Within r2SCAN, LaNi3 in R-3m is found to have a surface energy for the energetically favored orientation and termination of 0.87 J/m2 and an electron work function for the energetically most favorable surface orientation and termination of 2.30 eV.